{"formula": "tetragonal strontium hafnium manganese oxide Sr2HfMnO6", "sg": "P4/mmm, tetragonal", "xc": "PBEsol", "remark": "not the ground state", "magnetic moment [μB/formula unit]": 3.0}
{"formula": "orthorhombic Cu2SnSiO6", "sg": "Pmm2, orthorhombic", "xc": "PBEsol", "remark": "not the ground state", "magnetic moment [μB/formula unit]": 2.0}
{"formula": "hexagonal calcium gold phosphide CaAuP", "sg": "P6_3/mmc, hexagonal", "xc": "r2SCAN", "magnetic moment [μB/formula unit]": 0.00}
{"formula": "MnAlBSnO6", "sg": "R3", "xc": "TASK", "remark": "another spin order may be lower", "magnetic moment [μB/formula unit]": 5.00}
{"formula": "monoclinic Fe2Ir4Pt3 intermetallic", "sg": "C2/m, monoclinic", "xc": "r2SCAN", "remark": "not the ground state", "magnetic moment [μB/formula unit]": 7.24}
{"formula": "hexagonal Fe2Cu2InAl intermetallic", "sg": "P-6m2, hexagonal", "xc": "PW91", "remark": "another spin order may be lower", "magnetic moment [μB/formula unit]": 4.52}
{"formula": "β-CoGa", "xc": "r2SCAN", "magnetic moment [μB/formula unit]": 0.00}
{"formula": "tetragonal RuSbO4", "sg": "I4_1md, tetragonal", "xc": "r2SCAN", "magnetic moment [μB/formula unit]": 0.00}
{"formula": "rhombohedral sodium samarium sulfide NaSmS2", "sg": "R-3m, rhombohedral", "xc": "LDA", "remark": "other calculations of this phase find no net moment", "magnetic moment [μB/formula unit]": 5.0}
{"formula": "AgFeOSe", "sg": "P4/nmm", "xc": "r2SCAN", "magnetic moment [μB/formula unit]": 0.00}
{"formula": "FeCoPtNi", "sg": "Pmmm", "xc": "PBEsol", "magnetic moment [μB/formula unit]": 5.58}
{"formula": "wurtzite indium bismuthide", "xc": "r2SCAN", "magnetic moment [μB/formula unit]": 0.00}
{"formula": "orthorhombic gadolinium orthogallate", "sg": "Pnma, orthorhombic", "xc": "r2SCAN", "magnetic moment [μB/formula unit]": 0.00}
{"formula": "orthorhombic Li2SiSe3", "sg": "Cmc2_1, orthorhombic", "xc": "r2SCAN", "magnetic moment [μB/formula unit]": 0.00}
{"formula": "tetragonal copper gallium aluminum selenide CuGaAl4Se8", "sg": "P-42m, tetragonal", "xc": "r2SCAN", "magnetic moment [μB/formula unit]": 0.00}
{"formula": "cubic yttrium ruthenium manganese oxide Y2RuMnO6", "sg": "Fm-3m, cubic", "xc": "PBE", "remark": "another spin order may be lower", "magnetic moment [μB/formula unit]": 3.94}
{"formula": "monoclinic copper chromium iridium oxide Cu3Cr2IrO6", "sg": "C2/m, monoclinic", "xc": "r2SCAN+U", "remark": "the magnetic order is undecided", "magnetic moment [μB/formula unit]": 6.0}
{"formula": "cubic potassium hexafluorochromate(IV)", "xc": "PBE", "magnetic moment [μB/formula unit]": 2.00}
{"formula": "tetragonal Ba2Cu2CoO2Se2", "sg": "I4/mmm, tetragonal", "xc": "MS1", "remark": "another spin order may be lower", "magnetic moment [μB/formula unit]": 2.32}
{"formula": "orthorhombic lutetium nickel carbide Lu3NiC4", "sg": "Immm, orthorhombic", "xc": "r2SCAN", "magnetic moment [μB/formula unit]": 0.00}
{"formula": "Na4PbTi3(CN2)8", "sg": "R-3m", "xc": "r2SCAN", "remark": "the magnetic order is undecided", "magnetic moment [μB/formula unit]": 2.00}
{"formula": "Ni2PdO4", "sg": "Cmmm", "xc": "LDA", "magnetic moment [μB/formula unit]": 0.00}
{"formula": "trigonal VWSe3Te", "sg": "P3m1, trigonal", "xc": "r2SCAN+D3(BJ)-ATM", "remark": "another spin order may be lower", "magnetic moment [μB/formula unit]": 0.98}
{"formula": "orthorhombic cesium rubidium indium bromide Cs2Rb5In2Br9", "sg": "Amm2, orthorhombic", "xc": "r2SCAN+rVV10", "magnetic moment [μB/formula unit]": 0.00}
{"formula": "half-Heusler DyPtBi", "xc": "PBE", "remark": "not the ground state", "magnetic moment [μB/formula unit]": 4.81}
{"formula": "tetragonal zirconium vanadium germanide Zr2VGe2", "sg": "P4/mbm, tetragonal", "xc": "r2SCAN", "magnetic moment [μB/formula unit]": 0.00}
{"formula": "cubic praseodymium yttrium nitride Pr3YN4", "sg": "I-43m, cubic", "xc": "r2SCAN", "remark": "4f moments left out", "magnetic moment [μB/formula unit]": 0.00}
{"formula": "K2TiSi4O11", "sg": "I4", "xc": "r2SCAN", "magnetic moment [μB/formula unit]": 0.00}
{"formula": "tetragonal MnPd12Bi3 intermetallic", "sg": "P4/mmm, tetragonal", "xc": "r2SCAN", "remark": "the magnetic order is undecided", "magnetic moment [μB/formula unit]": 0.00}
{"formula": "monoclinic zirconium molybdenum oxide Zr2MoO7", "sg": "P2_1, monoclinic", "xc": "r2SCAN+rVV10", "magnetic moment [μB/formula unit]": 0.00}
{"formula": "calcium scandium silicate garnet", "xc": "r2SCAN+rVV10", "magnetic moment [μB/formula unit]": 0.00}
{"formula": "rhombohedral PdAg6 intermetallic", "sg": "R-3m, rhombohedral", "xc": "PBEsol", "magnetic moment [μB/formula unit]": 0.00}